{"formula": "tetragonal AuMnPd₁₄", "sg": "P4/mmm", "xc": "DFT (r2SCAN)", "Mn 3d orbital occupancy per atom": 5.4, "mean energy of the filled manganese 3d states measured from the Fermi level [eV]": -2.80, "Pd 4d orbital occupancy per atom": 9.3, "mean energy of the filled palladium 4d states measured from the Fermi level [eV]": -2.49, "Au 5d orbital occupancy per atom": 9.7, "mean energy of the filled gold 5d states measured from the Fermi level [eV]": -4.18}
{"formula": "orthorhombic La₄Pt₃Sn", "sg": "Pmm2", "xc": "DFT (r2SCAN)", "La 5d orbital occupancy per atom": 2.1, "mean energy of the filled lanthanum 5d states measured from the Fermi level [eV]": -2.38, "La 4f orbital occupancy per atom": 0.2, "mean energy of the filled lanthanum 4f states measured from the Fermi level [eV]": -2.10, "Pt 5d orbital occupancy per atom": 9.0, "mean energy of the filled platinum 5d states measured from the Fermi level [eV]": -3.28}
{"formula": "CaIr2P", "sg": "I41/amd", "xc": "DFT (r2SCAN)", "Ir 5d orbital occupancy per atom": 8.1, "mean energy of the filled iridium 5d states measured from the Fermi level [eV]": -3.13, "P 3p orbital occupancy per atom": 3.6, "mean energy of the filled phosphorus 3p states measured from the Fermi level [eV]": -5.61}
{"formula": "Ag3OsBr2F6", "sg": "C2/m", "xc": "DFT (r2SCAN)", "Ag 4d orbital occupancy per atom": 9.9, "barycentre of the filled part of the Ag 4d band referenced to the valence band edge E_v [eV]": -2.03, "Os 5d orbital occupancy per atom": 5.0, "barycentre of the filled part of the Os 5d band referenced to the valence band edge E_v [eV]": -5.27, "Br 4p orbital occupancy per atom": 5.5, "barycentre of the filled part of the Br 4p band referenced to the valence band edge E_v [eV]": -2.57}